Task: estimate the HSE06 result for Ba₇Al(BO₃)₆ (R3̄).
Answer: computed single-spin-channel band gap 6.40 eV